Simulation summary

La4P2Cl3 (space group P-3m1)
functional: r2SCAN+rVV10
E_above_hull: 7 meV/atom
cohesive energy: 5.30 eV per atom
total DOS at the Fermi energy: 0.43 per eV per atom
Sommerfeld parameter γ from the bare DOS at EF: 9.18 mJ/(mol K²)
crystal density: 4.81 g/cm^3